{"compound": "BaPtSn", "space_group": "P6₃/mmc", "method": "r2SCAN meta-GGA", "total spin moment [μB/formula unit]": 0.00}
{"compound": "NaVF3", "space_group": "Pnma", "method": "r2SCAN+U+rVV10", "total spin moment [μB/formula unit]": 0.00}
{"compound": "CaZnO₂", "space_group": "Pnma", "method": "r2SCAN meta-GGA", "total spin moment [μB/formula unit]": 0.00}
{"compound": "GeC₆As₂H₁₈Cl₄", "space_group": "P2₁/c", "method": "r2SCAN+rVV10", "total spin moment [μB/formula unit]": 0.00}